Within r2SCAN + SOC, holes in HgCd2Se2S [Cmc21] (remark: The undoped crystal's own electrons and holes change the coefficient by 10 μV/K or more up to 10¹⁸ per cm³ at 600 K and up to 10¹⁹ at 900 K, and the second set's often at heavier doping and lower temperature too. Those values, of which some even have their sign reversed, hang on the gap, and on giving electrons and holes the same relaxation time. r2SCAN usually makes a gap too narrow. HSE06 gives these bands a gap of 1.11 eV) is found to have a maximum PF/τ at 300 K with a Seebeck coefficient of at least 100 μV/K in magnitude of 5.6 ×10¹⁰ W/(m K² s). Within r2SCAN+rVV10, Br<sub>8</sub>PaPb<sub>2</sub> [C2/m] is found to have an n-type DOS effective mass of 8.5 m₀, an effective density of states in the conduction band at 300 K of 6.2e+20 cm⁻³, an energy offset of the next same-spin conduction band of 0.04 eV, a ΔE from CBM to opposite-spin CBM of 0.21 eV, a valence-band density-of-states effective mass of 18 m₀ and an effective density of states for holes at T = 300 K of 2e+21 cm⁻³. The C<sub>i</sub>–Te<sub>Si</sub> complex in diamond cubic silicon [Fd-3m] was studied in HSE06 hybrid DFT (remark: the host may rearrange around Te_Si–C_i(+1)), where its net magnetic moment of the defect with charge +1 equals 1 μ_B. Within r2SCAN + SOC, Ba<sub>2</sub>Bi<sub>2</sub>OZn<sub>2</sub> [P6<sub>3</sub>/mmc] (remark: The undoped crystal's own electrons and holes change the coefficient by 10 μV/K or more up to 10¹⁸ per cm³ at 300 K, up to 10¹⁹ at 600 K and up to 10²⁰ at 900 K, and the second set's often at heavier doping and lower temperature too. Those values, of which some even have their sign reversed, hang on the gap, and on giving electrons and holes the same relaxation time. r2SCAN can close a real gap) is found to have a 600 K thermoelectric power (TEP) without doping of -45 uV/K and a 900 K thermoelectric power (TEP) without doping of -75 uV/K. Fr<sub>2</sub>O<sub>12</sub>Te<sub>3</sub>Ti [R-3m] was studied in r2SCAN meta-GGA, where its mean atoms-in-molecules (AIM) charge on Fr equals 0.93 e, its mean atoms-in-molecules (AIM) charge on Ti equals 2.41 e, its mean atoms-in-molecules (AIM) charge on Te equals 3.50 e and its mean atoms-in-molecules (AIM) charge on O equals -1.23 e. Within r2SCAN meta-GGA, BaGa4O7 [P-31c] is found to have a shear modulus of elasticity of 71 GPa and a Young's modulus of elasticity of 184 GPa. La2Ir3Ge [R-3m] was studied in HSE06 hybrid DFT, where its lowest q = 0 optical phonon frequency ν<sub>opt</sub> (minus sign if imaginary) equals 34.74 1/cm. La2CuZrO6 [P21/m] was studied in r2SCAN meta-GGA, where its Néel transition temperature equals 187 K, its magnetic transition temperature (MFA) equals 354 K and its Weiss temperature equals -175 K. Within HSE06 hybrid DFT, Cd3PI2Br [Pm] is found to have a computed min. direct gap of 2.19 eV, a computed electronic band gap E<sub>g</sub> with SOC included of 2.12 eV and a computed direct gap E<sub>g</sub>,dir with spin-orbit coupling included of 2.12 eV. A dilute Cu dopant in CoGa<sub>5</sub>Sc<sub>3</sub> [P-62m] was studied in r2SCAN meta-GGA (remark: it replaces Co), where its dissolution enthalpy under solute-saturated conditions equals -0.44 eV and its misfit volume ΔV equals 2.5 Å³ per solute atom. Within r2SCAN meta-GGA, As<sub>4</sub>CoFeMn<sub>4</sub> [I222] is found to have a maximum on-site magnetic moment of 3.87 μ_B, a saturation magnetization of 0.00 T, a magnitude of the spin polarisation P at the Fermi energy of 0.00 % and an energy gain of the FM state over the most stable alternative spin configuration of -243 meV per magnetic atom. Within r2SCAN+rVV10, a Si<sub>3</sub>Ge(112) (P-4m2) [diamond structure (110)]/AlSb(110) (F-43m) stack is found to have a work of separation of 1.55 J/m², a shortest nearest-neighbour distance across the interface of 2.40 Å and an interfacial dipole of 0.675 eV. CoP3 [Im-3] was studied in r2SCAN meta-GGA, where its stiffness matrix element C<sub>11</sub> equals 344 GPa, its stiffness matrix element C<sub>12</sub> equals 64.7 GPa and its stiffness matrix element C<sub>44</sub> equals 125 GPa. ordered MgGe<sub>0.5</sub>Si<sub>0.5</sub>P<sub>2</sub> [I-4] (on the lattice of Mg2SnSiP4) was studied in HSE06 hybrid DFT, where its computed energy band gap equals 2.3 eV. Within r2SCAN+rVV10 with HSE06 band edges, I-42d ZnGeAs2(110) on Fd-3m Ge(110) (remark: not checked against measurements) is found to have a hole barrier from the film into the substrate of -0.47 eV and an electron barrier from the substrate into the film of -0.12 eV. InLa<sub>2</sub>Si [Fm-3m] was studied in rMS-RPBEl, where its computed energy band gap equals 0.0 eV.